DFT results

With r2SCAN+rVV10, we obtain for a random alloy of AgInSe<sub>0.5</sub>Te<sub>1.5</sub> (I-42d) a ΔH<sub>mix</sub> of 6.6 meV atom⁻¹, an Ω (regular solution model) of 0.070 eV per shared site, a mass per unit volume of 5.91 g/cc and a volume in excess of the Vegard's law prediction of -0.1 %.
Calculations on a random alloy of In<sub>1.75</sub>V<sub>0.25</sub>O<sub>3</sub> (R-3c) with r2SCAN+U yield a ΔH<sub>mix</sub> of 18.5 meV atom⁻¹, an Ω (regular solution model) of 0.423 eV per shared site, a mass per unit volume of 7.00 g/cc and a volume in excess of the Vegard's law prediction of 0.1 %.
Calculations on a random alloy of Mo<sub>2.25</sub>V<sub>0.75</sub>Si (Pm-3n) with r2SCAN yield a ΔH<sub>mix</sub> of -48.8 meV atom⁻¹, an Ω (regular solution model) of -0.347 eV per shared site, a net spin moment m<sub>s</sub> of 0.00 μB per atom, a mass per unit volume of 8.30 g/cc and a volume in excess of the Vegard's law prediction of 0.0 %.
With r2SCAN+rVV10, we obtain for a random alloy of SnTe<sub>0.519</sub>S<sub>1.481</sub> (P-3m1) a ΔH<sub>mix</sub> of 33.5 meV atom⁻¹, an Ω (regular solution model) of 0.261 eV per shared site, a mass per unit volume of 4.93 g/cc and a volume in excess of the Vegard's law prediction of 3.3 %.
Calculations on a random alloy of Au<sub>0.067</sub>Ga<sub>0.933</sub>Sb (F-43m) with r2SCAN+rVV10 yield a ΔH<sub>mix</sub> of 9.2 meV atom⁻¹, an Ω (regular solution model) of 0.295 eV per shared site, a mass per unit volume of 5.84 g/cc and a volume in excess of the Vegard's law prediction of 0.0 %.
Calculations on a random alloy of V<sub>0.062</sub>Pb<sub>0.938</sub>O (P4/nmm) with r2SCAN+rVV10 yield a ΔH<sub>mix</sub> of 11.1 meV atom⁻¹, an Ω (regular solution model) of 0.379 eV per shared site, a mass per unit volume of 9.09 g/cc and a volume in excess of the Vegard's law prediction of 0.9 %.
Calculations on a random alloy of GeO<sub>0.125</sub>Se<sub>1.875</sub> (I-42d) with r2SCAN+rVV10 (remark: The cell didn't keep the structure that is given, since its atoms moved up to 0.9 Å from their sites, so its values are those of a distorted form) yield a ΔH<sub>mix</sub> of 21.8 meV atom⁻¹, an Ω (regular solution model) of 0.558 eV per shared site, a mass per unit volume of 4.66 g/cc and a volume in excess of the Vegard's law prediction of 1.2 %.
Calculations on a random alloy of In<sub>1.5</sub>V<sub>0.5</sub>O<sub>3</sub> (R-3c) with r2SCAN+U yield a ΔH<sub>mix</sub> of 33.2 meV atom⁻¹, an Ω (regular solution model) of 0.443 eV per shared site, a net spin moment m<sub>s</sub> of 0.00 μB per atom, a mass per unit volume of 6.74 g/cc and a volume in excess of the Vegard's law prediction of 0.4 %.
With r2SCAN+rVV10, we obtain for a random alloy of Zr<sub>0.513</sub>Ti<sub>0.487</sub>S<sub>2</sub> (P-3m1) a ΔH<sub>mix</sub> of 19.4 meV atom⁻¹, an Ω (regular solution model) of 0.233 eV per shared site, a mass per unit volume of 3.51 g/cc and a volume in excess of the Vegard's law prediction of 0.4 %.
With r2SCAN+rVV10, we obtain for a random alloy of CuAlTe0.75Se1.25 (I-42d) a ΔH<sub>mix</sub> of 20.9 meV atom⁻¹, an Ω (regular solution model) of 0.178 eV per shared site, a mass per unit volume of 5.06 g/cc and a volume in excess of the Vegard's law prediction of 0.1 %.
With r2SCAN, we obtain for a random alloy of Ba<sub>5</sub>Nb<sub>2</sub>Ta<sub>2</sub>O<sub>15</sub> (P-3m1) a ΔH<sub>mix</sub> of -0.3 meV atom⁻¹, an Ω (regular solution model) of -0.007 eV per shared site, a mass per unit volume of 7.09 g/cc and a volume in excess of the Vegard's law prediction of 0.0 %.
Calculations on a random alloy of Ca3Ge0.905Sn0.095O (Pm-3m) with r2SCAN yield a ΔH<sub>mix</sub> of 0.9 meV atom⁻¹, an Ω (regular solution model) of 0.052 eV per shared site, a mass per unit volume of 3.38 g/cc and a volume in excess of the Vegard's law prediction of 0.0 %.
Calculations on a random alloy of Y0.75Sc0.25B2 (P6/mmm) with r2SCAN yield a ΔH<sub>mix</sub> of 24.3 meV atom⁻¹, an Ω (regular solution model) of 0.389 eV per shared site, a mass per unit volume of 4.73 g/cc and a volume in excess of the Vegard's law prediction of 0.4 %.